Simulation summary

[LDA] Pd6IrCr (space group P4/mmm) (remark: another spin order may be lower): total spin moment = 2.18 μB/formula unit
[HSE06] La2O6S (space group C2/c): total magnetic moment = 0.00 μB per formula unit
[r2SCAN+rVV10] Ge2Te2S (space group Fdd2): magnetic moment per formula unit = 0.00 μB
[r2SCAN] Co4IrTa (space group F-43m): M_tot per f.u. = 7.49 μ_B
[r2SCAN+rVV10] AlCaRbF6 (space group F-43m): total magnetization = 0.00 μB per formula unit
[r2SCAN] Co6NiGe2Si2 (space group P3m1) (remark: another spin order may be lower): magnetic moment = 6.58 μB per formula unit
[r2SCAN] WCr3B4 (space group Imm2): magnetic moment = 0.00 μB/formula unit
[MS-PBEl] VSnS3Se (space group P3m1) (remark: another spin order may be lower): magnetic moment = 1.05 μB/formula unit
[r2SCAN+rVV10] LaLi2I3 (space group R-3m) (remark: the magnetic order is undecided): total spin moment per formula unit = 0.16 μB
[PBEsol] rock-salt CoO (remark: not the ground state): total magnetization = 2.65 μB per formula unit
[vdW-DF2] Hf5TiCr2N8 (space group I4/mmm) (remark: another spin order may be lower): magnetic moment per formula unit = 5.57 μB
[PBEsol] Fe4Pd (space group C2/m) (remark: doubtful: it relaxed to a cell whose proportions differ from the given one's by over 8%; another spin order may be lower): magnetic moment = 10.87 μB per formula unit
[HSE06] Mg3As2O8 (space group P21/c): magnetic moment = 0.00 μB/formula unit
[TASK] Cr2Ti2HfN5 (space group R3m) (remark: doubtful; another spin order may be lower): total magnetic moment = 5.00 μB per formula unit
[r2SCAN+U] CrLiSi2O6 pyroxene (space group C2/c): total spin moment = 0.00 μB/formula unit
[r2SCAN+rVV10] Ti3LiS6 (space group P-3m1): total spin moment per formula unit = 0.00 μB
[r2SCAN+rVV10] MoSi2N4 (space group P63/mmc): total spin moment per formula unit = 0.00 μB
[r2SCAN] WV3B2 (space group Amm2): magnetic moment = 0.00 μB per formula unit
[r2SCAN] CoBeF6 (space group R-3): magnetic moment per formula unit = 0.00 μB
[r2SCAN+U+rVV10] MnAgBr3 (space group R-3): magnetic moment = 0.00 μB per formula unit
[r2SCAN+D4] Cd6Se5Br2 (space group I-4m2): net moment per formula unit = 0.00 μB
[r2SCAN] Ba2CdC6N6 (space group C2): total magnetic moment = 0.00 μB per formula unit
[PBE] MnFeSSe (space group R3m) (remark: another spin order may be lower): M_tot per f.u. = 5.00 μ_B
[HSE06] V2O5 (space group P4/nmm): total spin moment = 0.00 μB per formula unit
[r2SCAN] RbCuHfSe3 (space group P21/m): magnetic moment = 0.00 μB/formula unit
[r2SCAN+rVV10] PdCaO3 (space group R-3): net magnetic moment = 0.00 μB per formula unit
[r2SCAN] InV6Sb (space group Pm-3): magnetic moment = 0.00 μB per formula unit
[HSE06] chalcopyrite BeSiAs2 (space group I-42d): net magnetic moment = 0.00 μB per formula unit
[r2SCAN] BeSiP2 (space group P-4m2): net moment per formula unit = 0.00 μB
[r2SCAN+U] Pu2CuCaO8 (space group Cmmm): net moment = 0.00 μB/formula unit
[r2SCAN] MnCo4Ga3 (space group Pmmm) (remark: doubtful): magnetic moment = 4.99 μB/formula unit
[r2SCAN] FeTi3B5 (space group Amm2) (remark: the magnetic order is undecided): total magnetic moment per formula unit = 1.27 μB